Calculated properties

We ran GGA-PBEsol on Ga2Al5As5Sb2 (R3m) (remark: doubtful) and found that its lattice thermal conductivity along the c axis at 300 K is 12.76 W/(m K).

Measurements on CuInSe2 (I-42d) find a thermal conductivity of 3.7 W/(m K) (298 K). When copper indium diselenide (P3m1, #156) is calculated with GGA-PBEsol (remark: doubtful: two programs disagree under PBEsol), the lattice thermal conductivity along the c axis at 300 K is 3.281 W/(m K).